First-principles data

When TiFeSi2 (Fm-3m) is calculated with PBEsol+SOC, the density of states within about 0.2 eV of the Fermi level is 0.974 states/eV per atom, the largest spin moment on one atom is 0.927 μB and the largest orbital moment on one atom, in size is 0.020 μB.
We ran r2SCAN on Pt2AuGa4 (C2/m) and found that its interband ε2 (0.5 eV) is 63, its interband ε2 (0.75 eV) is 43, its interband ε2 (1 eV) is 34, its interband ε2 (1.25 eV) is 23, its interband ε2 (1.5 eV) is 13 and its interband ε2 (2 eV) is 8.9.